Computed values

HfF4 (hafnium tetrafluoride) in #14 (at 300 K) was studied in r2SCAN meta-GGA, where its κ_L along a in a single 100 nm grain equals 4.0 W m⁻¹ K⁻¹, its lattice contribution to the thermal conductivity along b within one grain of size 100 nm equals 4.0 W m⁻¹ K⁻¹ and its lattice thermal conductivity κ_L of an individual 100 nm crystallite along the c axis equals 3.2 W m⁻¹ K⁻¹.